Simulation summary

[DFT (LDA)] MnSeTe, sheet, two layers, turned 180°, Se over Se (remark: doubtful): E_vac − EF = 4.86 eV
[DFT (r2SCAN)] Zr2NbPd (space group P4/mmm), (100) surface, ending in 2 Zr over NbPd: E_vac − EF = 3.38 eV
[DFT (r2SCAN)] GaNbNi2 (space group P63/mmc), (10-12) face: E_vac − EF = 4.28 eV
[r2SCAN+rVV10] Al3CuHf2 (space group R-3m), (12-32) face: E_vac − EF = 4.09 eV
[DFT (PBEsol)] Al3Co4Ta (space group I4/mmm), (100) face, 10.2 Å thick: E_vac − EF = 4.81 eV
[DFT (r2SCAN)] TlCa3 (space group Fm-3m), (100) face, terminated by a half layer of Ca over CaTl: E_vac − EF = 3.13 eV
[DFT (r2SCAN)] Ga3MgPr (space group Cmcm), (150) face: E_vac − EF = 3.80 eV
[DFT (r2SCAN)] CuGeAsS (space group R3m), (10-11) surface, ending in Cu over S: E_vac − EF = 5.40 eV
[r2SCAN+rVV10] PbSe2 (space group C2/m), (110) face, terminated by Se over Pb: E_vac − EF = 5.23 eV
[MVS] CoTi3S6 (space group R-3), (11-20) face, 11.5 Å thick: E_vac − EF = 5.53 eV
[DFT (r2SCAN)] ordered PtHg0.2Zn0.8 (space group Cmcm), (010) face: E_vac − EF = 4.60 eV
[DFT (r2SCAN)] Heusler InCu2La, (100) face, terminated by LaIn over 2 Cu: E_vac − EF = 3.21 eV